Simulation summary

1. Cd2OS (I-42d): r2SCAN largest thickness-shear coupling k² 11.6 %, maximum effective transverse piezoelectric stress constant of a clamped thin film 0.70 C m⁻², highest figure of merit for piezoelectric energy harvesting 4.8 GPa